| Formula | Space group | Method | ρ(300 K) for 8 nm × 8 nm wire from r2SCAN [uOhm cm] |
|---|---|---|---|
| Y₃ZrN₄ | C2/m | r2SCAN | 39.7 |
| ZrWSi | Pnma | r2SCAN | 43.7 |